tetragonal ordered GaP₀.₄As₀.₆ (#119) was studied in GGA-PBEsol, where its formation energy per atom equals -0.3 eV per atom.
trigonal Ba6 Ni1 Pt1 (#163) was studied in r²SCAN, where its formation energy per atom equals -0.2 eV per atom.